Computed values

crystal  symmetry  method  result
Rb2Pt3CdTl4  P6/mmm  r²SCAN  unit cell volume (10 atoms) 372.7 Å³; volume per atom 37.27 Å³
Ba2SnSTe2Se  Immm  PET-MAD-S 1.6 (machine-learned potential)  unit cell volume (14 atoms) 476.1 Å³
BiRu2O5  Pnma  r²SCAN+rVV10  unit cell volume (32 atoms) 359.7 Å³; volume per atom 11.24 Å³
strontium monotelluride  P63/mmc  GGA-PBEsol  unit cell volume 146.8 Å³; number of atoms in the cell 4
NaTe  Pbam  PBEsol+D4+SOC  unit cell volume 216.4 Å³; number of atoms in the cell 8
Cu2MgIn2S5  Cm  r²SCAN+rVV10  unit cell volume 425.4 Å³; number of formula units Z 2; volume per atom 21.27 Å³
tantalum(V) oxide  Cmmm  PET-OMAD-S (machine-learned potential)  unit cell volume 192.9 Å³; number of atoms in the cell 14; volume per atom 13.78 Å³
CaGdAgS3  C2/m  r²SCAN+rVV10  unit cell volume 529.7 Å³; number of atoms in the cell 24; volume per atom 22.07 Å³